Calculated properties

Sc2IrAu (P4/mmm) by DFT-r2SCAN → interband contribution to ε_2 at 0.5 eV 41, interband contribution to ε_2 at 0.75 eV 30, interband contribution to ε_2 at 1 eV 31, interband contribution to ε_2 at 1.25 eV 22, interband contribution to ε_2 at 1.5 eV 12, interband contribution to ε_2 at 2 eV 8.6
URuGa (P-62m) by DFT-r2SCAN → interband contribution to ε_2 at 3 eV 21, interband contribution to ε_2 at 5 eV 11
Sc2ZrAuN (P4/mmm) by DFT-r2SCAN → interband contribution to ε_2 at 3 eV 7.4, interband contribution to ε_2 at 5 eV 8.9
LaPtGe3 (P2/m) by DFT-r2SCAN → interband contribution to ε_2 at 0.5 eV 47, interband contribution to ε_2 at 0.75 eV 37, interband contribution to ε_2 at 1 eV 24, interband contribution to ε_2 at 1.25 eV 21, interband contribution to ε_2 at 1.5 eV 21, interband contribution to ε_2 at 2 eV 18
BiRhTe (Pmn2_1) by DFT-r2SCAN → interband contribution to ε_2 at 3 eV 19, interband contribution to ε_2 at 5 eV 7.2
Ni2Te (P-3m1) by r²SCAN+rVV10 → interband contribution to ε_2 at 0.5 eV 32, interband contribution to ε_2 at 0.75 eV 33, interband contribution to ε_2 at 1 eV 30, interband contribution to ε_2 at 1.25 eV 27, interband contribution to ε_2 at 1.5 eV 20, interband contribution to ε_2 at 2 eV 15
Hf6PdSn2 (P-62m) by DFT-r2SCAN → interband contribution to ε_2 at 0.5 eV 46, interband contribution to ε_2 at 0.75 eV 26, interband contribution to ε_2 at 1 eV 21, interband contribution to ε_2 at 1.25 eV 19, interband contribution to ε_2 at 1.5 eV 26, interband contribution to ε_2 at 2 eV 20
YAgGa3 (I4mm) by DFT-r2SCAN → interband contribution to ε_2 at 3 eV 18, interband contribution to ε_2 at 5 eV 6.8
Y6SiP2Se3 (C2/m) by DFT-r2SCAN → interband contribution to ε_2 at 0.5 eV 2.2, interband contribution to ε_2 at 0.75 eV 0.88, interband contribution to ε_2 at 1 eV 1.2, interband contribution to ε_2 at 1.25 eV 2.5, interband contribution to ε_2 at 1.5 eV 3.4, interband contribution to ε_2 at 2 eV 5.9
ScZnIn (P6_3mc) by DFT-r2SCAN → interband contribution to ε_2 at 3 eV 15, interband contribution to ε_2 at 5 eV 11
Sr2PtGeN (P2_1/m) by DFT-r2SCAN → interband contribution to ε_2 at 3 eV 7.6, interband contribution to ε_2 at 5 eV 3.7
Ta2Nb4W (P-1) by DFT-r2SCAN → interband contribution to ε_2 at 0.5 eV 82, interband contribution to ε_2 at 0.75 eV 23, interband contribution to ε_2 at 1 eV 12, interband contribution to ε_2 at 1.25 eV 11, interband contribution to ε_2 at 1.5 eV 13, interband contribution to ε_2 at 2 eV 18
Ba2GaBi5 (I4mm) by r²SCAN+rVV10 → interband contribution to ε_2 at 3 eV 11, interband contribution to ε_2 at 5 eV 5.0
ZrBr (R-3m) by r²SCAN+rVV10 → interband contribution to ε_2 at 3 eV 19, interband contribution to ε_2 at 5 eV 8.8
Sc2HfPt3Ge3 (Amm2) by DFT-r2SCAN → interband contribution to ε_2 at 0.5 eV 42, interband contribution to ε_2 at 0.75 eV 22, interband contribution to ε_2 at 1 eV 17, interband contribution to ε_2 at 1.25 eV 16, interband contribution to ε_2 at 1.5 eV 18, interband contribution to ε_2 at 2 eV 16
La3ZrIn12 (P4/mmm) by DFT-r2SCAN → interband contribution to ε_2 at 0.5 eV 89, interband contribution to ε_2 at 0.75 eV 39, interband contribution to ε_2 at 1 eV 31, interband contribution to ε_2 at 1.25 eV 37, interband contribution to ε_2 at 1.5 eV 35, interband contribution to ε_2 at 2 eV 24
Sr2Pd3PtBi4 (P-4m2) by r²SCAN+rVV10 → interband contribution to ε_2 at 3 eV 8.4, interband contribution to ε_2 at 5 eV 7.6
PtBi3Te (P2_1/m) by r²SCAN+rVV10 → interband contribution to ε_2 at 3 eV 18, interband contribution to ε_2 at 5 eV 6.3
Cu2AuZn5 (Fmmm) by DFT-r2SCAN → interband contribution to ε_2 at 0.5 eV 75, interband contribution to ε_2 at 0.75 eV 27, interband contribution to ε_2 at 1 eV 14, interband contribution to ε_2 at 1.25 eV 12, interband contribution to ε_2 at 1.5 eV 16, interband contribution to ε_2 at 2 eV 17
MgZr4Cu (P4/mmm) by DFT-r2SCAN → interband contribution to ε_2 at 3 eV 15, interband contribution to ε_2 at 5 eV 7.1
Sn3SbAs2 (Fmm2) by r²SCAN+rVV10 → interband contribution to ε_2 at 0.5 eV 40, interband contribution to ε_2 at 0.75 eV 12, interband contribution to ε_2 at 1 eV 8.9, interband contribution to ε_2 at 1.25 eV 14, interband contribution to ε_2 at 1.5 eV 24, interband contribution to ε_2 at 2 eV 36
Y2Ag3Sn (Fmmm) by DFT-r2SCAN → interband contribution to ε_2 at 0.5 eV 93, interband contribution to ε_2 at 0.75 eV 46, interband contribution to ε_2 at 1 eV 28, interband contribution to ε_2 at 1.25 eV 20, interband contribution to ε_2 at 1.5 eV 18, interband contribution to ε_2 at 2 eV 11
SrMgZn (P4/nmm) by DFT-r2SCAN → interband contribution to ε_2 at 0.5 eV 44, interband contribution to ε_2 at 0.75 eV 27, interband contribution to ε_2 at 1 eV 20, interband contribution to ε_2 at 1.25 eV 30, interband contribution to ε_2 at 1.5 eV 19, interband contribution to ε_2 at 2 eV 9.1
Pt4Au (Immm) by DFT-r2SCAN → interband contribution to ε_2 at 0.5 eV 197, interband contribution to ε_2 at 0.75 eV 122, interband contribution to ε_2 at 1 eV 62, interband contribution to ε_2 at 1.25 eV 42, interband contribution to ε_2 at 1.5 eV 31, interband contribution to ε_2 at 2 eV 20
BaPd3Au9 (C2/m) by DFT-r2SCAN → interband contribution to ε_2 at 0.5 eV 53, interband contribution to ε_2 at 0.75 eV 43, interband contribution to ε_2 at 1 eV 36, interband contribution to ε_2 at 1.25 eV 26, interband contribution to ε_2 at 1.5 eV 20, interband contribution to ε_2 at 2 eV 14
Y6Se5 (C2/m) by r²SCAN+rVV10 → interband contribution to ε_2 at 0.5 eV 64, interband contribution to ε_2 at 0.75 eV 49, interband contribution to ε_2 at 1 eV 41, interband contribution to ε_2 at 1.25 eV 25, interband contribution to ε_2 at 1.5 eV 17, interband contribution to ε_2 at 2 eV 7.1
SrMgAg4 (F-43m) by DFT-r2SCAN → interband contribution to ε_2 at 0.5 eV 97, interband contribution to ε_2 at 0.75 eV 40, interband contribution to ε_2 at 1 eV 25, interband contribution to ε_2 at 1.25 eV 17, interband contribution to ε_2 at 1.5 eV 18, interband contribution to ε_2 at 2 eV 8.3
InSn2S3 (Immm) by DFT-r2SCAN → interband contribution to ε_2 at 3 eV 18, interband contribution to ε_2 at 5 eV 7.3
Y2TaC2 (C2/c) by DFT-r2SCAN → interband contribution to ε_2 at 3 eV 8.8, interband contribution to ε_2 at 5 eV 7.9
ScHf2Ru3 (P-3m1) by DFT-r2SCAN → interband contribution to ε_2 at 0.5 eV 16, interband contribution to ε_2 at 0.75 eV 11, interband contribution to ε_2 at 1 eV 5.3, interband contribution to ε_2 at 1.25 eV 7.9, interband contribution to ε_2 at 1.5 eV 20, interband contribution to ε_2 at 2 eV 20
V2MoSn (P4/mmm) by DFT-r2SCAN → interband contribution to ε_2 at 3 eV 23, interband contribution to ε_2 at 5 eV 14
Sr4Ca3Sn3N2 (Cmmm) by DFT-r2SCAN → interband contribution to ε_2 at 0.5 eV 5.8, interband contribution to ε_2 at 0.75 eV 4.1, interband contribution to ε_2 at 1 eV 5.2, interband contribution to ε_2 at 1.25 eV 7.0, interband contribution to ε_2 at 1.5 eV 12, interband contribution to ε_2 at 2 eV 11